Simulation summary

We ran DFT (PBEsol) on AgCoIn2Bi2 (F222) and found that its conventional cell volume is 520.0 Å³ and its number of atoms in the cell is 24.
We ran DFT (r2SCAN) on Cd2PbS5Sn2 (C2/m) and found that its conventional cell volume (Z = 2) is 469.0 Å³.
We ran DFT (r2SCAN) on Sc3CuN (Imma) and found that its conventional cell volume (20 atoms) is 325.4 Å³.
We ran DFT (r2SCAN) on Cl2SYZr (C2/m) and found that its conventional cell volume is 476.2 Å³ and its number of atoms in the cell is 20.